Computed values

Calculations on Sc2V2O7 (space group C2/m, no. 12) with r2SCAN+U yield an electron effective mass of 2.10 m_e.
With r2SCAN meta-GGA, we obtain for Ga8O5(BO4)(BO3)3 (space group Cm, no. 8) an electron effective mass of 0.43 m_e.
With r2SCAN+rVV10, we obtain for Cs2CoTiS4 (space group Fddd, no. 70) an electron effective mass of 32.00 m_e.
With r2SCAN+rVV10, we obtain for AgAuGa2Se4 (space group I-4, no. 82) an electron effective mass of 0.06 m_e.
With r2SCAN+U, we obtain for PbFe3(CO3)4 (space group C2, no. 5) an electron effective mass of 4.90 m_e.
Calculations on Rb2PuI4Br2 (space group C2/m, no. 12) with r2SCAN+rVV10 yield an electron effective mass of 40.00 m_e.
Calculations on TlBS2 (space group R-3m, no. 166) with r2SCAN meta-GGA yield an electron effective mass of 1.20 m_e.
With r2SCAN+U, we obtain for Sr5FeTi4O15 (space group C2/m) an electron effective mass of 8.50 m_e.
Calculations on C10H10O4Te2 (space group P-1, no. 2) with r2SCAN+D3(BJ) yield an electron effective mass of 1.31 m_e.
Calculations on CaPb2PuO6 (space group P21/c, no. 14) with r2SCAN meta-GGA yield an electron effective mass of 10.00 m_e.
Calculations on Ag4C2SO5 (space group Pm, no. 6) with r2SCAN meta-GGA yield an electron effective mass of 1.16 m_e.
Calculations on Ba3EuBr4F4 (space group P4mm) with r2SCAN+rVV10 yield an electron effective mass of 0.55 m_e.
With DFT-LDA, we obtain for AlInSiS (space group Cc, no. 9) (remark: doubtful) an electron effective mass of 0.12 m_e.
Calculations on WMo2S3Se3 (space group Cm, no. 8) with rVV10 (remark: doubtful) yield an electron effective mass of 0.70 m_e.
With r2SCAN meta-GGA, we obtain for Y6Ge3S14 (space group P3) an electron effective mass of 0.96 m_e.
Calculations on Ca2ZnO3 (space group P-3m1, no. 164) with r2SCAN meta-GGA yield an electron effective mass of 0.40 m_e.